1. RhNbSi (Pnma): r²SCAN constant-volume heat capacity (Cv, 50 K) 10.8 J/(mol K), constant-volume heat capacity (Cv, 100 K) 33.9 J/(mol K), constant-volume heat capacity (Cv, 200 K) 57.6 J/(mol K), constant-volume heat capacity (Cv, 298 K) 66.0 J/(mol K), constant-volume heat capacity (Cv, 600 K) 72.3 J/(mol K), constant-volume heat capacity (Cv, 1000 K) 73.8 J/(mol K)
2. Cu₃GeSe₂S₂ (C2): r²SCAN convex hull distance ΔE_hull 4 meV atom⁻¹, atomisation energy per atom 3.68 eV per atom, DOS at EF 0.56 per eV per atom, bare electronic specific heat coefficient γ 10.64 mJ/(mol K²), calculated density 5.18 g/cm^3
3. TiMnNa₂Se₄ (P2/m): r²SCAN convex hull distance ΔE_hull 5 meV atom⁻¹, atomisation energy per atom 3.76 eV per atom, DOS at EF 0.17 per eV per atom, bare electronic specific heat coefficient γ 3.20 mJ/(mol K²), calculated density 4.46 g/cm^3
4. Ca2CuGe3 (P6/mmm): r²SCAN convex hull distance ΔE_hull 10 meV atom⁻¹, atomisation energy per atom 3.87 eV per atom, DOS at EF 0.26 per eV per atom, bare electronic specific heat coefficient γ 3.66 mJ/(mol K²), calculated density 4.67 g/cm^3
5. GaSi₂Sb (I4̄2d), element: Si: r2SCAN+rVV10, harmonic r2SCAN ratio of the top to the bottom of the first phonon gap (1 if gapless) 1.52, DFT-r2SCAN zero point energy 42.5 meV atom⁻¹, r2SCAN vibrational entropy at 298 K 114.8 J/(mol K), Si phonon band center from r2SCAN 307 cm-1, r²SCAN average force constant of silicon 170 N/m, single-axis r.m.s. atomic displacement √⟨u²⟩ of Si at T = 0 K (r2SCAN meta-GGA) 0.0504 angstrom
6. RhMnV₂ (P4/mmm): r²SCAN convex hull distance ΔE_hull 93 meV atom⁻¹, atomisation energy per atom 4.77 eV per atom, DOS at EF 0.79 per eV per atom, bare electronic specific heat coefficient γ 7.44 mJ/(mol K²), calculated density 7.98 g/cm^3
7. Ti4V2Mo5 (P-1): r²SCAN convex hull distance ΔE_hull 58 meV atom⁻¹, atomisation energy per atom 5.17 eV per atom, DOS at EF 1.00 per eV per atom, bare electronic specific heat coefficient γ 26.0 mJ/(mol K²), calculated density 7.55 g/cm^3
8. Al₃MgSc₆ (P2₁/m): r²SCAN convex hull distance ΔE_hull 52 meV atom⁻¹, atomisation energy per atom 3.96 eV per atom, DOS at EF 0.78 per eV per atom, bare electronic specific heat coefficient γ 18.3 mJ/(mol K²), calculated density 2.95 g/cm^3